At the HSE06 level, Te vacancy in Cs2TeI6 (Fm-3m) (remark: further charges may be stable) shows a transition level (2+/0) above Ev of 0.49 eV, a transition level (2+/0) below Ec of 1.28 eV, an acceptor ionization energy (0/1-) of 1.57 eV, an acceptor level (0/1-) below Ec of 0.20 eV, a double acceptor level (1-/2-) above Ev of 1.73 eV and a double acceptor level (1-/2-) below Ec of 0.05 eV.

According to DD-RSH-CAM, Al on Sn's site in BaSnF6 (R-3) (remark: further charges may be stable) has an acceptor ionization energy (0/1-) of 4.51 eV and an acceptor level (0/1-) below Ec of 7.28 eV.